First-principles data

monolayer Bi2Te3 on a Ti2CCl2 electrode | r²SCAN+rVV10 | work of adhesion W_adh for rigid separation 0.223 J/m² | height of the monolayer above the substrate surface 3.53 Å | work function Φ of the contact 4.61 eV | E_vac(with sheet) − E_vac(without sheet) 0.0743 eV
monolayer h-BN on a Td-WTe2 electrode | r²SCAN+rVV10 | work of adhesion W_adh for rigid separation 0.255 J/m² | height of the monolayer above the substrate surface 3.489 Å | work function Φ of the contact 4.632 eV | E_vac(with sheet) − E_vac(without sheet) -0.191 eV
monolayer GaTe on PdBi2 | r²SCAN+rVV10 | work of adhesion W_adh for rigid separation 0.282 J/m² | height of the monolayer above the substrate surface 3.67 Å | work function Φ of the contact 3.81 eV | E_vac(with sheet) − E_vac(without sheet) 0.0737 eV
monolayer Bi2Se3 on an Al(100) electrode | r²SCAN+rVV10 | work of adhesion W_adh for rigid separation 0.491 J/m² | height of the monolayer above the substrate surface 2.73 Å | work function Φ of the contact 4.37 eV | E_vac(with sheet) − E_vac(without sheet) 0.292 eV
monolayer GaS on a RuO2(110) electrode | r²SCAN+rVV10 | work of adhesion W_adh for rigid separation 0.345 J/m² | height of the monolayer above the substrate surface 2.43 Å | work function Φ of the contact 5.48 eV | E_vac(with sheet) − E_vac(without sheet) -0.0794 eV
monolayer GaTe on Pt(111) | r²SCAN+rVV10 | work of adhesion W_adh for rigid separation 1.28 J/m² | height of the monolayer above the substrate surface 2.42 Å | work function Φ of the contact 5.82 eV | E_vac(with sheet) − E_vac(without sheet) -1.36 eV
monolayer MoSe2 on AuAl2(111) | r²SCAN+rVV10 | work of adhesion W_adh for rigid separation 0.601 J/m² | height of the monolayer above the substrate surface 2.618 Å | work function Φ of the contact 4.427 eV
monolayer GaSe on a TaC(100) electrode | r²SCAN+rVV10 | work of adhesion W_adh for rigid separation 0.644 J/m² | height of the monolayer above the substrate surface 2.92 Å | work function Φ of the contact 3.67 eV | E_vac(with sheet) − E_vac(without sheet) 0.0791 eV